DFT results

crystal; symmetry; system; method; remark; result
tetragonal La2NiIr4Si3; P-4m2; -; r²SCAN; -; DOS at E_F 0.50 per eV per atom
Sc2WRu3; P-3m1; -; r²SCAN; -; "lightness in the CIE L*a*b* color space 80; CIELAB a* -1; CIELAB b* (+ yellow, − blue) 1; C* value in CIELAB color space 1"
hexagonal Sc3RhAl3Si2; P-62m; -; r²SCAN; -; "wavelength of the reflectance dip 530 nm; reflectance R(λ_dip) 45 %"
β-lead(II) oxide; Pbcm; P = 0.5 GPa; rev-vdW-DF2; -; hole effective mass (harmonic mean over directions) 2.046 mₑ
orthorhombic CaW2B6; Immm; -; r²SCAN; -; "closest B–B contact distance 1.72 Å; minimum tungsten–boron bond distance d_min 2.26 Å; minimum calcium–boron bond distance d_min 2.79 Å"
orthorhombic CsGdHgSe3; Cmcm; -; r2SCAN+rVV10; -; "stiffness matrix element C11 62.3 GPa; stiffness matrix element C12 16.8 GPa; stiffness matrix element C13 11.6 GPa; stiffness matrix element C22 35.4 GPa; stiffness matrix element C23 11.6 GPa; stiffness matrix element C33 81.7 GPa"
hexagonal Rb4Na2BiP; P-6m2; -; r2SCAN+rVV10; -; "density-of-states mass of conduction electrons 0.13 mₑ; CB effective density of states at 300 K 1.1e+18 per cm³; energy difference between the first and second conduction bands 1.89 eV; hole effective mass 2.6 mₑ; valence band DOS mass 4.1 mₑ; N_V (300 K) 2.1e+20 per cm³"
monoclinic Sr2FeUO6; P21/c; -; r2SCAN+U; -; "EFG asymmetry parameter η at the Sr site 0.60; EFG asymmetry parameter η at the Fe site 0.06"
Hf11Co4Al9; Cmmm; -; r²SCAN; -; "minimum hafnium–cobalt bond distance d_min 2.56 Å; minimum cobalt–aluminum bond distance d_min 2.66 Å; closest Al–Al contact distance 2.71 Å; minimum hafnium–aluminum bond distance d_min 2.86 Å"
TaC(100) (Fm-3m)/Rb2S3(110) (Cmc21) junction; -; -; r2SCAN+rVV10; this method failed a lab check: work of separation; ideal work of separation (W_sep) 0.481 J/m^2
HfZr9Sn2; P4/mmm; -; r²SCAN; -; ΔE_f -0.2 eV/atom
Nb2CrZn; P4/mmm; on the lattice of Nb2MoZn; PET-OMat-S (machine-learned potential); -; lowest zone-center optical phonon frequency (negative if imaginary) 109.8 cm-1
trigonal EuBi2O6; P-31m; -; r²SCAN; -; net magnetization 0.0 μB/atom
huntite-type yttrium chromium borate; -; -; r2SCAN+U; -; "rigidity modulus 75.3 GPa; Young's modulus E 200 GPa; Poisson ratio 0.33; density 4.11 g cm⁻³; modulus of hydrostatic compression 185 GPa; A_U 1.9"
tetragonal ScZrV2Sb2; I4mm; -; PBEsol; without LO-TO splitting; highest optical phonon frequency at Γ 293 cm-1
orthorhombic CaAg2Zn10; Fmmm; -; r²SCAN; -; "imaginary part of the interband dielectric function at 0.5 eV 151; imaginary part of the interband dielectric function at 0.75 eV 81; imaginary part of the interband dielectric function at 1 eV 49; imaginary part of the interband dielectric function at 1.25 eV 32; imaginary part of the interband dielectric function at 1.5 eV 24; imaginary part of the interband dielectric function at 2 eV 16"
rhombohedral Hf2TiN2; R-3m; -; r²SCAN; -; "rigidity modulus 138 GPa; Young's modulus E 341 GPa"
rhombohedral Sr5Ca4MgTe10; R3m; -; r²SCAN; -; calculated E_gap 0.7 eV
orthorhombic Ca3BCNCl2; Pnma; -; r2SCAN shifted to the HSE06 gap; -; "absorption threshold for vertical transitions at α = 1 μm⁻¹ 3.37 eV; calculated E_onset − E_g 0.28 eV; absorption threshold for vertical transitions at α = 10 μm⁻¹ 4.01 eV; 589 nm absorption coefficient due to k-conserving transitions 0.00 per μm; theoretical maximum power conversion efficiency of a 0.5 μm thick solar cell from direct absorption 2.4 %"
trigonal Au3Ag4Co2In3; P3m1; -; r2SCAN+rVV10; -; "density of states within about 0.4 eV of the Fermi energy 0.348 states/eV per atom; degree of spin polarisation around E_F -29.34 %; highest spin magnetic moment among all atomic sites 1.930 Bohr magnetons"
Hf6In2S; Fm-3m; -; PBEsol; -; "longitudinal sound speed in the polycrystalline material 3.980 km s⁻¹; transverse elastic wave velocity in the polycrystal 2.091 km s⁻¹; θ_D^el 252.5 K"
monoclinic MnGa2Br2Cl6; C2/m; -; r2SCAN+U+rVV10; -; "mean Bader atomic volume of manganese 11.5 Å³; mean Bader atomic volume of gallium 11.4 Å³; mean Bader atomic volume of bromine 40.6 Å³; mean Bader atomic volume of chlorine 30.8 Å³"
Cs2CdSn3Se8; P212121; Co on Sn's site, site 4a at 0.23 0.43 0.98; r2SCAN+rVV10 with HSE06 band edges; -; "(0/+) charge transition level above the VBM 0.43 eV; (0/+) charge transition level below the CBM 1.58 eV; (-/0) charge transition level above the VBM 0.87 eV; (-/0) charge transition level below the CBM 1.15 eV; (2-/-) charge transition level above the VBM 1.69 eV; (2-/-) charge transition level below the CBM 0.33 eV"
cubic Pt3ZrO; Pm-3m; in the Ti3ZrO lattice; vdW-DF2; -; "G_Hill 35.88 GPa; Hill-averaged Young's modulus 101.8 GPa; second-order elastic constant C11 352.2 GPa; second-order elastic constant C12 137.9 GPa; second-order elastic constant C44 13.52 GPa; Poisson's ratio (Voigt–Reuss–Hill average) 0.419"